Computed values

Within r2SCAN meta-GGA, GaZnPdIr (space group P4mm, #99) is found to have a permittivity at 633 nm (ε1) of -3.4 and a permittivity at 633 nm (ε2) of 16.
AuPd6La2 (space group P-3m1, #164) was studied in r2SCAN meta-GGA, where its permittivity at 633 nm (ε1) equals 0.61 and its permittivity at 633 nm (ε2) equals 22.
Pd8SbSe2 (space group C2/m, #12) was studied in r2SCAN meta-GGA, where its permittivity at 633 nm (ε1) equals -6.2 and its permittivity at 633 nm (ε2) equals 16.
Within r2SCAN meta-GGA, Ta2BAs (space group P63/mmc, #194) is found to have a permittivity at 633 nm (ε1) of 2.4 and a permittivity at 633 nm (ε2) of 19.